First-principles data

We ran BLYP on TiCr5 [C2/m] and found that its cell volume is 151.3 Å³ and its number of atoms in the cell is 12. We ran r²SCAN on BaIn2O4 [P21/c] and found that its conventional cell volume (56 atoms) is 828.8 Å³ and its volume per atom is 14.80 Å³. When CaSn2Cl6 [P21/c] is calculated with r2SCAN+rVV10, the volume of the conventional unit cell is 484.0 Å³, the number of formula units Z is 2 and the volume per atom is 26.89 Å³. When MoGeSi [I4mm] is calculated with HSE06, the cell volume is 84.17 Å³ and the number of atoms in the cell is 6. When MgAgAs-type DyPdSb is calculated with r2SCANh, the cell volume V (Z = 4) is 280.2 Å³ and the volume per atom is 23.35 Å³. When Sc5HfTi2N8 [P2/m] is calculated with r²SCAN, the unit cell volume is 347.8 Å³, the number of formula units Z is 2 and the volume per atom is 10.87 Å³. We ran r²SCAN on K3RhHfSb3F24 [Pmm2] and found that its conventional cell volume (Z = 1) is 504.3 Å³. When AgPt2IrSe6 [P-31m] is calculated with r2SCAN+rVV10, the unit-cell volume is 220.5 Å³, the number of atoms in the cell is 10 and the volume per atom is 22.05 Å³. We ran LDA on C30H36Br2N2S4 [P-1] (remark: doubtful: it relaxed to a cell whose proportions differ from the given one's by over 8%) and found that its unit-cell volume is 693.0 Å³ and its number of atoms in the cell is 74. We ran GGA-PBEsol on Hf6CuTeSe [P-6] and found that its unit cell volume is 173.7 Å³ and its number of formula units Z is 1. When CdSi7As2 [I-4m2] is calculated with r2SCAN+rVV10, the unit cell volume is 429.2 Å³ and the number of formula units Z is 2. We ran r²SCAN on RuIr3Ga4 [Im-3m] and found that its unit cell volume (Z = 2) is 219.0 Å³.